Computed values

BaCa2Au2 [I4/mmm], (100) surface, 4.8 Å film by r²SCAN+SOC (remark: doubtful: it includes the strain energy of another functional's geometry) => surface energy 0.47 J/m²
Ni2ZnSi [P4/mmm], (103) facet, spin polarisation off by DFT (r2SCAN) => surface energy 1.58 J/m²
Sb3Se4 [R-3m], (10-11) facet, terminated by Sb over Se, Se, Sb and Se by r²SCAN+rVV10 => surface energy 0.28 J/m²
Sc3Ge7 [Cmmm], (130) surface by r²SCAN+rVV10 => surface energy 1.05 J/m²
Sc2C [P-3m1], (0001) facet by DFT (r2SCAN) => surface energy 0.97 J/m²
Cs2TcBr6 [Fm-3m], (110) facet, 11.1 Å thick layer by DFT (r2SCAN) => surface energy 0.13 J/m²
orthorhombic-II HfO2, (010) facet, 6.6 Å thick layer by SevenNet-0 (machine-learned potential) => surface energy 0.62 J/m²
LiBe4H4(BH4)5 [P-4], (101) facet by DFT (r2SCAN) => surface energy 0.06 J/m²
La4S3 [I-43d], (321) facet by DFT (r2SCAN) => surface energy 0.94 J/m²
Zr2InC MAX phase, (10-11) facet by r²SCAN+rVV10 => surface energy 2.12 J/m²
SiB2C4SOClF27 [P1], (101) facet by r²SCAN+D4 => surface energy 0.05 J/m²
CuS2 [Pa-3], (110) facet, terminated by S over Cu2S2 by DFT (r2SCAN) => surface energy 0.52 J/m²